With PBEsol, we obtain for TaV2C (space group P4/nmm) a logarithmically averaged phonon energy ħω_log of 23.1 meV, a defect-free London length λ_L of 67 nm, an intrinsic coherence length ξ_0 of 138 nm, a superconducting gap variation over the Fermi surface of 69 % and a λ⟨ω²⟩ of 428 meV².